TM run on zinc telluride (ZnTe) (space group R3m) finished: unit cell volume (hexagonal axes, 18 atoms) = 501.1 Å³
PET-OMat-S (machine-learned potential) run on Nb4TiCN4 (space group R3m) finished: unit cell volume (hexagonal axes) = 326.3 Å³, number of formula units Z = 3
DFT-r2SCAN run on β-PbO2 (space group P42/mnm) finished: unit cell volume = 84.60 Å³, number of atoms in the cell = 6
DFT-HSE06 run on CuAgHgSnSe2Te2 (space group C2) finished: unit cell volume (Z = 2) = 469.2 Å³
DFT-r2SCAN run on Sc3Zn2AlB12 (space group P6/mmm) finished: unit cell volume = 169.0 Å³, number of formula units Z = 1, volume per atom = 9.390 Å³
DFT (LDA) run on WInOCl4 (space group C2/m) finished: unit cell volume (Z = 2) = 283.2 Å³, volume per atom = 20.23 Å³
DFT-HSE06 run on URh2Si2 (space group I4/mmm) finished: unit cell volume (10 atoms) = 162.1 Å³
DFT-PBEsol run on TiCrN2 (space group Fd-3m) finished: unit cell volume = 569.5 Å³, number of formula units Z = 16, volume per atom = 8.898 Å³
MACE-MPA-0 (machine-learned potential) run on NiO (space group Fm-3m) (remark: not the ground state) finished: unit cell volume = 76.72 Å³, number of atoms in the cell = 8
DFT-PBEsol run on Ta2Cr2C3 (space group R-3m) finished: unit cell volume (hexagonal axes) = 221.6 Å³, number of formula units Z = 3
DFT-r2SCAN run on Y5Mo2Se12 (space group C2/m) finished: unit cell volume (38 atoms) = 993.4 Å³
DFT-r2SCAN run on Co5Al4Ge2 (space group P-3m1) finished: unit cell volume (Z = 1) = 133.1 Å³, volume per atom = 12.10 Å³
SCAN run on cubic Laves phase NdPt2 finished: unit cell volume = 453.6 Å³, number of formula units Z = 8
DFT-r2SCAN run on AgIn2Te3I (space group Cm) finished: unit cell volume (Z = 2) = 524.4 Å³
DFT-PBEsol run on Pd4In3Sn3 (space group P2/c) finished: unit cell volume = 403.7 Å³, number of atoms in the cell = 20
DFT-r2SCAN run on Ni4Bi2Sb2AsP3 (space group P1) finished: unit cell volume = 212.2 Å³, number of formula units Z = 1, volume per atom = 17.69 Å³